Formula, Symmetry, Functional, Remark, Computed gap of one spin [eV]
CsAg2MoCl8, P-1, HSE, -, 2.64
TiNbVSn, F-43m, HSE, -, 1.33
Mn2Se3S, Pm, HSE, -, 1.59
SrLaFe2O6, R32, HSE, -, 2.77
Tl2Mn3S6, C2/m, HSE, -, 2.00
Ag2NiRhO4, P2/m, HSE, -, 2.36
DyCu6O8Cl, Fm-3m, HSE, 4f levels left out, 2.47
K4Pa3SnO12, Im-3m, HSE, -, 5.29
Sr2ScHfO6, C2/m, HSE, -, 6.19
Ba4Cu6F19, I23, HSE, -, 6.56
NaCe3Br8, R-3m, HSE, -, 5.07
RaSm2Mn2O7, I4/mmm, HSE, 4f levels left out, 4.20
PdAlIrO6, P-31c, HSE, -, 1.87
SrBiMn2O6, I4mm, HSE, -, 4.06
double perovskite BaYMn2O6, C2/m, HSE, -, 4.31
MgZr6O12, R-3, HSE, -, 5.52